Simulation summary

monoclinic Gd2MgHfO6 (space group P2_1/c) by r2SCAN → magnetic moment 0.00 μB/formula unit